First-principles data

Crystal & Space group & Theory & Birefringence & Refractive index \\
\hline
NbNaO$_2$ & P6$_3$/mmc & HSE06, of the electrons alone, at long wavelengths & 1.339 & 2.755 \\
W$_2$NbCsO$_9$ & Cmm2 & HSE06, of the electrons alone, at long wavelengths & 0.220 & 2.119 \\
Al3AsO6 & P-3 & r²SCAN, of the electrons alone, at long wavelengths & 0.058 & 1.784 \\
AlNaP$_2$O$_7$ & P2$_1$/c & r²SCAN, of the electrons alone, at long wavelengths & 0.018 & 1.566 \\
TiS$_2$C$_2$N$_2$Cl$_2$ & P-1 & r²SCAN, of the electrons alone & 0.820 & 2.124 \\
MgHF & C2/m & HSE06, of the electrons alone, at long wavelengths & 0.166 & 1.421 \\
Mg$_2$BaF$_6$ & P4/mmm & r²SCAN, of the electrons alone, at long wavelengths & 0.027 & 1.438 \\
TiSrN$_2$ & P4/nmm & r²SCAN, of the electrons alone, at long wavelengths & 0.174 & 2.697 \\